Computed values

With BEEF-vdW, we obtain for tetragonal V8Ge (I4/mmm, No. 139) a volume of the conventional unit cell of 244.8 Å³ and a number of atoms in the cell of 18. Calculations on orthorhombic Mg2CdZn2S5 (Imm2, No. 44) with r²SCAN+D3(BJ)-ATM yield a unit cell volume (20 atoms) of 432.5 Å³. Calculations on rhombohedral Be2Zn3S4Te (R3m, No. 160) with r2SCAN yield a cell volume (hexagonal axes, 30 atoms) of 574.2 Å³. With r2SCAN, we obtain for PaPt2Al (P63/mmc) a volume of the unit cell (8 atoms) of 151.3 Å³.